Computed values

DFT (PBEsol) gives PbLaV2O5 in P4/mmm, #123 (remark: another spin order may be lower) a net moment per formula unit of 2.39 μB. DFT (PBEsol) predicts that FePtZnCu in I-4m2, #119 (remark: another spin order may be lower) has a total moment μ_tot of 2.91 μB per formula unit. r²SCAN+rVV10 predicts that Tl2Sb2S in R3m, #160 has a total spin moment of 0.00 μB/formula unit. HSE06 hybrid DFT predicts that RbNiAsF6 in P3 has a magnetic moment of 2.00 μB per formula unit. r²SCAN+rVV10 predicts that BiInS2 in C2/m, #12 has a magnetic moment of 0.00 μB/formula unit. DFT (PBEsol) predicts that Ti15S16 in Cm, #8 has a net moment per formula unit of 0.00 μB. HSE06 hybrid DFT gives LiErSe2 in R-3m, #166 (remark: other calculations of this phase find no net moment) a total spin moment of 3.0 μB per formula unit. r²SCAN+rVV10 predicts that SrBrCl in Pnma, #62 has a total magnetic moment per formula unit of 0.00 μB.